Simulation summary

1. Pt5NiCo6 (Immm): r2SCAN average Bader volume per Co atom 10.1 Å3, average Bader volume per Ni atom 10.8 Å3, average Bader volume per Pt atom 16.8 Å3
2. CdSrGeSe4 (Ama2): r²SCAN+rVV10 mean atomic volume 27.6 Å^3/atom
3. CaPdSn2 (P21/m): r2SCAN Ca 3d partial density of states at the Fermi level per eV per Ca atom 0.29, Pd 4d partial density of states at the Fermi level per eV per Pd atom 0.23, Sn 5s partial density of states at the Fermi level per eV per Sn atom 0.046, Sn 5p partial density of states at the Fermi level per eV per Sn atom 0.42
4. CuGd3O6 (110) surface (P-1), 5.9 Å thick: r2SCAN (remark: doubtful: the cells may differ in a second way, such as a distortion that only some of them made, so their differences needn't come from the stated change) surface electron affinity χ 4.57 eV